Simulation summary

crystal & symmetry & method & result \\
\hline
CaO2 & I4/mmm & r²SCAN & unit cell volume 72.37 Å³; number of formula units Z 2 \\
ordered Hf0.5Zr0.5N & Pmma & GGA-PBE & unit cell volume 95.26 Å³; number of atoms in the cell 8; volume per atom 11.91 Å³ \\
PbEu2I6 & R-3m & r2SCAN+rVV10 & volume of the unit cell (hexagonal axes, Z = 3) 1165 Å³ \\
Rb2Li4BiSb & Pmm2 & r2SCAN+rVV10 & unit cell volume 238.7 Å³; number of atoms in the cell 8; volume per atom 29.84 Å³ \\
CsZnGaF6 & P312 & r2SCAN+SOC & volume of the unit cell 157.9 Å³; number of atoms in the cell 9 \\
cesium tetrachlorocuprate(II) & I4/mmm & GGA-PBEsol & unit cell volume (14 atoms) 404.0 Å³ \\
Ir5Pt3 & P4/mmm & r2SCAN+rVV10 & volume of the unit cell (8 atoms) 115.9 Å³ \\
Ti4Ir2Co4NiPtAl4 & I-42m & CHGNet 0.3.0 (machine-learned potential) & unit-cell volume 431.8 Å³; number of formula units Z 2 \\
LaLuO3 & P3m1 & GGA-PBEsol & unit cell volume (5 atoms) 70.51 Å³ \\
γ-Cu3Sn & Fm-3m & r2SCAN+SOC & conventional cell volume 224.9 Å³; number of formula units Z 4 \\
NbMoN2 & P63/mmc & LDA & unit cell volume 80.29 Å³; number of formula units Z 2 \\
Y5TiN6 & C2/m & PET-MAD-S 1.6 (machine-learned potential) & volume of the unit cell 331.4 Å³; number of formula units Z 2 \\
PtNi4Al5 & P4/mmm & rSCAN & cell volume V 122.4 Å³; number of formula units Z 1 \\
YAl2Ge2 & P-3m1 & r²SCAN & cell volume V (Z = 1) 103.6 Å³; volume per atom 20.71 Å³ \\
rubidium lead tribromide & Pnma & MACE-MPA-0 (machine-learned potential) & cell volume V (Z = 4) 772.0 Å³ \\
CsAgF2 & P4/mmm & GGA-PBE & cell volume (Z = 1) 89.81 Å³ \\